r2SCAN predicts that CaMgZn2Al (I-4m2) has a unit-cell volume of 205.8 Å³ and a number of formula units Z of 2.
PBEsol predicts that AgAl3As2Se2 (P-4m2, #115) has a conventional cell volume (8 atoms) of 188.4 Å³.